Formula & Space group & System & Functional & Remark & Result & experiment \\
\hline
NiAuSn & Pnma & - & r2SCAN & - & imaginary dielectric function ε$_{2}$ (interband only) at 3 eV 14; imaginary dielectric function ε$_{2}$ (interband only) at 5 eV 6.5 & - \\
amorphous In69Ga31 oxide & - & - & r2SCAN+rVV10 & a learned potential made the glass & density (d) 6.378 g cm⁻³; Young's modulus of elasticity 109.330 GPa; mean coordination of the cations 5.254; bond length averaged over all bonds 2.090 Å; formation energy E$_{f}$ -1.845 eV atom⁻¹ & - \\
monolayer PbI2 on Tl(0001) & - & - & r2SCAN+rVV10 & - & unrelaxed W$_{sep}$ 0.269 J/m^2; vertical separation d$_{z}$ at the interface 3.428 Å; work function Φ of the contact 3.578 eV; vacuum level shift on adding the 2D layer 0.113 eV & - \\
Ru$_{2}$VO$_{7}$ & P$\bar{1}$ & - & r2SCAN+rVV10 & - & magnetic moment 0.0 μ_B/atom & - \\
Co5RhPt2 & I4mm & - & r2SCAN & - & product of resistivity and electron mean free path along the least favourable axis 12.9 ×10⁻¹⁶ Ω m²; transport spin polarization P$_{t}$ 66 % & - \\
ZnInAlTeSe3 & P1 & - & r2SCAN+SOC & - & intrinsic Seebeck coefficient at 900 K with DOS scattering -894 μV K⁻¹ & - \\
Ba$_{2}$AlTaO$_{6}$ & Fm$\bar{3}$m & under an applied pressure of 10 GPa & evGW0@PBEsol & - & calculated min. direct gap 5.629 eV & - \\
KGdCu2F8 & I422 & - & r2SCAN shifted to the HSE06 gap & - & RI at 589 nm (polarization ⊥ c) 1.49; refractive index n$_{c}$ at 589 nm 1.52 & - \\
Tl$_{3}$Ce$_{3}$TiS$_{8}$ & R$\bar{3}$m & - & r2SCAN+rVV10 & - & Fermi-level density of states g(E$_{F}$) in the presence of SOC 0.44 per eV per atom & - \\
Cd2SeS & I-42d & at 300 K & r2SCAN+rVV10 & - & frequency at 50% cumulative lattice thermal conductivity 28 cm⁻¹; frequency at 90% cumulative lattice thermal conductivity 58 cm⁻¹ & - \\
Ag$_{2}$SnTeS$_{2}$ & Imm2 & - & r2SCAN and r2SCAN+rVV10 & - & optical dielectric constant 9.24; lattice contribution to the static dielectric constant 3.07; refractive index n 3.04; refractive index anisotropy (Δn) 0.284; sub-bandgap reflectance 0.255; electronic polarizability α$_{e}$ 28.1 Å³ per formula unit & - \\
CuVP$_{2}$S$_{6}$ & P1 & - & r2SCAN+rVV10 & - & normalized first moment of the occupied S 3p projected density of states about the VBM -3.34 eV & - \\
Si$_{2}$CN$_{4}$ & Aea2 & uniaxial strain ∥ [100]: +2.4%, transverse dimensions constant & PET-MAD-S 1.6 (machine-learned potential) & - & wavenumber of the lowest-lying optical phonon at the Brillouin zone centre (negative if imaginary) 117.3 cm⁻¹ & - \\
CaPtZn$_{2}$Ge & Imm2 & - & r2SCAN & - & calculated energy gap including spin-orbit interaction 0.00 eV & - \\
amorphous Hf41Al24Zr24Si11 oxide & - & - & r2SCAN+rVV10 & a learned potential made the glass & density (d) 6.291 g cm⁻³; Young's modulus of elasticity 131.764 GPa; mean coordination of the cations 5.652; bond length averaged over all bonds 2.014 Å; formation energy E$_{f}$ -3.501 eV atom⁻¹ & - \\
CaPu$_{2}$I$_{6}$ & C2/m & - & r2SCAN+rVV10 & - & formation energy from the elements -1.5 eV atom⁻¹ & - \\
HfMnZn$_{4}$ & F$\bar{4}$3m & - & r2SCAN & - & Fermi-level DOS projected onto Hf 5d orbitals (per eV per Hf atom) 0.95; Fermi-level DOS projected onto Mn 3d orbitals (per eV per Mn atom) 0.79; Fermi-level DOS projected onto Zn 3d orbitals (per eV per Zn atom) 0.011 & - \\
MgFe2(PO4)2 & P1 & - & r2SCAN+U & - & magnesium electric field gradient (V$_{zz}$) 2.91 ×10²¹ V/m²; magnesium electric field gradient (EFG) asymmetry parameter 0.41; magnitude of e²qQ/h at the Mg site 14.0 MHz; Mg NQR frequency ν$_{NQR}$ (highest line) 4.07 MHz & - \\
β-WB & Cmcm & -1.2% biaxial strain in the (001) plane & r2SCAN & - & calculated electronic band gap 0.0 eV & unstrained WB (β, orthorhombic Bf CrB-type, Cmcm): band gap 0 eV (metallic, no gap) \\
Sr$_{8}$Ga$_{16}$S$_{31}$ & P1 & - & HSE06 & - & calculated direct gap E$_{g}$^dir 2.80 eV; calculated energy gap including spin-orbit interaction 2.80 eV & - \\
Ni$_{2}$FeV$_{3}$(PO$_{4}$)$_{6}$ & P1 & - & r2SCAN+U shifted to the HSE06 gap & - & static index of refraction (electronic only) 1.90; optical dielectric constant 3.62; optical constant n at 589 nm 1.79; Δn (long-wavelength limit) 0.055; birefringence Δn at 589 nm 0.276; direct-transition absorption onset at α = 1 × 10⁴ cm⁻¹ 1.73 eV & - \\
NaLiCuPS$_{4}$ & I$\bar{4}$ & - & MGGAC & - & calculated min. direct gap 2.512 eV & - \\
NaCuC$_{2}$ & P4/mmm & - & r2SCAN & - & F$_{vib}$ including zero-point energy at 50 K 74 meV/atom; F$_{vib}$ including zero-point energy at 100 K 70 meV/atom; F$_{vib}$ including zero-point energy at 200 K 56 meV/atom; F$_{vib}$ including zero-point energy at 298 K 32 meV/atom; F$_{vib}$ including zero-point energy at 600 K -75 meV/atom; F$_{vib}$ including zero-point energy at 1000 K -271 meV/atom & - \\
Y$_{3}$Zr$_{3}$RuBi$_{2}$ & P$\bar{6}$2m & - & r2SCAN+rVV10 & - & average volume of yttrium atoms by Bader partitioning 17.8 Å3; average volume of zirconium atoms by Bader partitioning 21.1 Å3; average volume of ruthenium atoms by Bader partitioning 33.4 Å3; average volume of bismuth atoms by Bader partitioning 39.2 Å3 & - \\